Q: What does PET-OMAD-S (machine-learned potential) give for Ta3Al in Cmcm, no. 63?
A: The cell volume per atom is 17.1 Å3/atom.

Q: What does r2SCAN meta-GGA give for Y5AsSe4 in Immm, no. 71?
A: The cell volume per atom is 24.1 Å3/atom.

Task: estimate the r²SCAN+U result for NbVO4 in P21/c, no. 14.
Answer: cell volume per atom 10.8 Å3/atom

Task: estimate the r²SCAN+rVV10 result for K2DyBiTe4 in P2/m, no. 10.
Answer: cell volume per atom 35.6 Å3/atom